DFT results

Task: estimate the DFT-r2SCAN result for Nb2Pd4Pt (C2/m) (remark: metallic, and in good metals electrons carry most of the heat).
Answer: K/μ 2.93, longitudinal sound velocity v_L 5.11 km s⁻¹, shear sound velocity 2.47 km s⁻¹, average sound speed v_avg 2.78 km s⁻¹, Debye temperature θ_D 331 K and minimum lattice thermal conductivity κ_min 0.90 W/m·K

Task: estimate the r²SCAN+rVV10 result for C11H18N2O2 (P-1).
Answer: K/μ 1.81, longitudinal sound velocity v_L 3.96 km s⁻¹, shear sound velocity 2.23 km s⁻¹, average sound speed v_avg 2.48 km s⁻¹, Debye temperature θ_D 371 K and minimum lattice thermal conductivity κ_min 1.2 W/m·K

Task: estimate the DFT-r2SCAN result for Ti4Zn2CN (P-3m1) (remark: metallic, and in good metals electrons carry most of the heat).
Answer: K/μ 1.60, longitudinal sound velocity v_L 6.95 km s⁻¹, shear sound velocity 4.06 km s⁻¹, average sound speed v_avg 4.50 km s⁻¹, Debye temperature θ_D 565 K and minimum lattice thermal conductivity κ_min 1.5 W/m·K

Q: What does DFT-r2SCAN give for V2Ga3 (P4/m, No. 83) (remark: metallic, and in good metals electrons carry most of the heat)?
A: The K/μ is 1.55, the longitudinal sound velocity v_L is 5.63 km s⁻¹, the shear sound velocity is 3.32 km s⁻¹, the average sound speed v_avg is 3.68 km s⁻¹, the Debye temperature θ_D is 451 K and the minimum lattice thermal conductivity κ_min is 1.2 W/m·K.

Q: What does DFT-r2SCAN give for ScRh4Ge6 (I-42m, No. 121) (remark: metallic, and in good metals electrons carry most of the heat)?
A: The K/μ is 2.49, the longitudinal sound velocity v_L is 5.41 km s⁻¹, the shear sound velocity is 2.77 km s⁻¹, the average sound speed v_avg is 3.10 km s⁻¹, the Debye temperature θ_D is 358 K and the minimum lattice thermal conductivity κ_min is 0.92 W/m·K.

Task: estimate the r²SCAN+U result for CoCrWO6 (P42nm, No. 102).
Answer: K/μ 1.88, longitudinal sound velocity v_L 7.28 km s⁻¹, shear sound velocity 4.06 km s⁻¹, average sound speed v_avg 4.52 km s⁻¹, Debye temperature θ_D 624 K and minimum lattice thermal conductivity κ_min 1.8 W/m·K

Task: estimate the DFT-r2SCAN result for Y5CuIn4 (P4/mmm, No. 123) (remark: metallic, and in good metals electrons carry most of the heat).
Answer: K/μ 2.08, longitudinal sound velocity v_L 4.08 km s⁻¹, shear sound velocity 2.21 km s⁻¹, average sound speed v_avg 2.46 km s⁻¹, Debye temperature θ_D 250 K and minimum lattice thermal conductivity κ_min 0.55 W/m·K

Task: estimate the DFT-r2SCAN result for Y2Fe2Rh2IrB4 (Fmmm) (remark: metallic, and in good metals electrons carry most of the heat).
Answer: K/μ 1.92, longitudinal sound velocity v_L 6.34 km s⁻¹, shear sound velocity 3.51 km s⁻¹, average sound speed v_avg 3.91 km s⁻¹, Debye temperature θ_D 501 K and minimum lattice thermal conductivity κ_min 1.4 W/m·K